First-principles data

1. Ti4GeB4N in P-6m2: r2SCAN total magnetic moment 0.00 μB/formula unit
2. Bi$_{2}$SbTe$_{5}$ in No. 166: r²SCAN+rVV10 (remark: the magnetic order is undecided) total magnetic moment 0.85 μB/formula unit
3. MoFe$_{2}$Li$_{2}$O$_{5}$ in No. 12: r²SCAN+U total magnetic moment 9.0 μB/formula unit
4. Ti$_{4}$SiB$_{7}$ in No. 47: PBEsol total magnetic moment 0.00 μB/formula unit
5. RhThI in P4/nmm: r²SCAN+rVV10 total magnetic moment 0.00 μB/formula unit
6. MgRhIrH6 in I4mm: PBEsol total magnetic moment 0.00 μB/formula unit
7. Lu5YO9 in Cm: r2SCAN total magnetic moment 0.00 μB/formula unit
8. PdCo$_{6}$ in No. 12: PBE (remark: another spin order may be lower) total magnetic moment 10.69 μB/formula unit